Simulation summary

- AlVO4 (C2221): r2SCAN meta-GGA mean Bader charge (Al) 2.59 e, mean Bader charge (V) 2.37 e, mean Bader charge (O) -1.24 e
- Rb3S2F (R-3c): HSE06 hybrid DFT theoretical least direct gap 3.17 eV, theoretical band gap with spin-orbit coupling 3.02 eV
- Y3PtAl3Si2 (P-62m): r2SCAN meta-GGA states at Fermi level with spin-orbit coupling 0.40 per eV per atom, cohesive energy with spin-orbit coupling 5.10 eV/atom
- CuGaTe1.25Se0.75 (I-42d), random alloy: HSE06 hybrid DFT theoretical band gap with spin-orbit coupling 1.07 eV, theoretical gap bowing 0.90 eV; vs observed: undoped CuGaTe1.25Se0.75 (alloy, chalcopyrite, I-42d): band gap = 1.44 eV
- Ba2PuOsO6 (Fm-3m): r2SCAN meta-GGA formation energy -2.66 eV/atom
- AgBiP2S6 (P21): r2SCAN+rVV10 shear modulus 18 GPa, Young's modulus 46 GPa
- MnNbOF5·4H2O (P21): r2SCAN+U+rVV10 density 2.77 g/cm³, energy above competing phases -5 meV/atom; vs observed: MnNbOF5(H2O)4 (orthorhombic): density = 2.91 g/cm³ (powder, X-ray density)
- Te3SeO8 (P-1), Te vacancy (V_Te), 2i site at (0.0, 0.26, 0.43), under the growth conditions most favorable for the defect: r2SCAN+rVV10 with HSE06 band edges (remark: From another starting structure this defect rearranged the whole cell, so a lower form exists, its energies are upper limits, and its levels may be wrong) formation energy with Fermi level in mid gap 1.94 eV
- Sr3Cu2P4 (C2/m): r2SCAN meta-GGA electrons per atom (filled shells, Cu 3d) 9.7, band centre from the Fermi level (filled shells, Cu 3d) -3.54 eV, electrons per atom (filled shells, P 3p) 4.3, band centre from the Fermi level (filled shells, P 3p) -3.19 eV
- CdCoP4O12 (C2/c): r2SCAN+U energy above hull 0.0 meV/atom, density 3.57 g/cm³
- Fr(H2SeO3)(HSeO3) (P1): r2SCAN meta-GGA formation energy -1.09 eV/atom
- Mg2IrSn (P63/mmc), tin-119 Mössbauer spectra: r2SCAN meta-GGA isomer shift against CaSnO3 or SnO2 (Sn) 1.62 mm/s, quadrupole splitting (Sn) -2.39 mm/s, field gradient Vzz (Sn) 28.9 ×10²¹ V/m², field gradient's asymmetry (Sn) 0.00